compound  space group  method  result
Au1 Cr1 Pd3  C2/c, monoclinic  DFT (r2SCAN)  volumetric mass density 12.3 g cm⁻³
Cd3 O5 Si1  P4/nmm, tetragonal  DFT (r2SCAN)  volumetric mass density 6.35 g cm⁻³; formation energy ΔE_cp relative to the most competing phases 1 meV/atom; E_coh per atom 4.34 eV atom⁻¹
Nb7 Ni6  R-3m, rhombohedral  DFT-PBEsol  volumetric mass density 9.12 g cm⁻³; formation energy ΔE_cp relative to the most competing phases -12 meV/atom; Fermi-level density of states 1.05 per eV per atom
a-Al2O3-Y2O3-SiO2-Ta2O5 (molar ratio 36.8:31.6:24.6:7)  -  a learned potential  specific mass 4.274 g cm⁻³; number of atoms per unit volume 77.382 atoms/nm³; average cation CN 5.269
Ti2NCl2  P-3m1  rev-vdW-DF2  volumetric mass density 3.96 g cm⁻³; formation energy ΔE_cp relative to the most competing phases -40 meV/atom; Fermi-level density of states 0.33 per eV per atom
FeCoNi3  Cmcm  DFT (r2SCAN)  volumetric mass density 8.93 g cm⁻³; formation energy ΔE_cp relative to the most competing phases 25 meV/atom; E_coh per atom 4.75 eV atom⁻¹; Fermi-level density of states 0.60 per eV per atom
Ni1 Pt2 Ti1  P4/mmm, tetragonal  DFT (r2SCAN)  volumetric mass density 14.83 g cm⁻³; mean nearest-neighbor separation 2.685 Å; lattice constant a 3.861 Å; lattice parameter c 3.732 Å; average distance from the Ti site to its 12 nearest neighbors 2.700 Å
B2 Hf5  C2/m, monoclinic  DFT (r2SCAN)  volumetric mass density 12.73 g cm⁻³; formation energy ΔE_cp relative to the most competing phases 15 meV/atom; E_coh per atom 6.76 eV atom⁻¹; Fermi-level density of states 0.41 per eV per atom